Computed values

At the r²SCAN+U level, MnVBO₄ [Pnma] (remark: the magnetic order is undecided) shows a total magnetic moment per atom of 0.00 μB/atom.